Calculated properties

Crystal	Space group	Functional	Volume [Å³ per atom]
AsSeBr	P21/m, monoclinic	rVV10	27.3
Cs2SnSe4	C2/m	r2SCAN+rVV10	37.6